Calculations on C₆Cl₂N₂S₄ [P2₁/c] (ε_biax = -1.2% in the (001) plane) with LDA yield an electron effective mass of 1.66 m0.

With v2-sregTM, we obtain for SnHg₃S₄ [P4̄3m] (ε_biax = -1% in the (001) plane) an electron effective mass of 0.31 m0.

With r²SCAN+D3(BJ), we obtain for Mg₂YNbO₆ [R3] (remark: doubtful) an electron effective mass of 2.14 m0.

With r²SCAN+U, we obtain for NaCeTiO₄ [P4/nmm] an electron effective mass of 1.00 m0.

Calculations on Ba₂LaMoO₆ [C2/m] with r²SCAN+U yield an electron effective mass of 1.30 m0.

With r²SCAN, we obtain for BeAg₂SiSe₄ [I4̄] an electron effective mass of 0.17 m0.

With r²SCAN+rVV10, we obtain for C₈H₁₀O₈ [P2₁/c] an electron effective mass of 4.30 m0.

Calculations on Tb2Se3 [Pnma] with r²SCAN yield an electron effective mass of 0.43 m0.

Calculations on Ba6In4AsP7 [P1] with PBEsol yield an electron effective mass of 0.31 m0.

Calculations on Ba₄SrO₅ [I4/m] with r²SCAN (remark: doubtful) yield an electron effective mass of 0.52 m0.

With r²SCAN+rVV10, we obtain for CuCd2GaSe4 [I-42m] an electron effective mass of 0.09 m0.

Calculations on MgPbS₂ [R3̄m] with r²SCAN+rVV10 yield an electron effective mass of 0.32 m0.

With r²SCAN+rVV10, we obtain for CsRb5Br6 [C2/m] an electron effective mass of 0.39 m0.

Calculations on ZrTi₂SnS₈ [P3m1] with r²SCAN-L yield an electron effective mass of 1.16 m0.

Calculations on CsInBr₃ [P1̄] with r²SCAN+rVV10 yield an electron effective mass of 1.30 m0.

Calculations on Mg₆SnO₈ [Fm3̄m] (ε_biax = +0.75% in the (001) plane) with LAK yield an electron effective mass of 0.36 m0.

Calculations on Cu₂MgF₈ [P2₁/c] with r²SCAN yield an electron effective mass of 2.10 m0.

With PBEsol, we obtain for K2LiBi [Cmcm] an electron effective mass of 0.09 m0.

Calculations on CoInF₅ [C2/c] with r²SCAN+U yield an electron effective mass of 0.53 m0.

With LDA+U, we obtain for K₂ZnCl₂Br₂ [I4/mmm] an electron effective mass of 0.44 m0.

Calculations on RbAuUSeS₂ [Cmcm] with r²SCAN+rVV10 yield an electron effective mass of 3.50 m0.

Calculations on tetragonal perovskite strontium hafnate (-0.75% strain applied along the [110] axis) with SCAN+rVV10 yield an electron effective mass of 0.61 m0.

With r²SCAN+rVV10, we obtain for CsRbSnI4 [I4mm] an electron effective mass of 0.21 m0.

Calculations on RbAu(SO₄)₂ [C2/m] with r²SCAN yield an electron effective mass of 2.20 m0.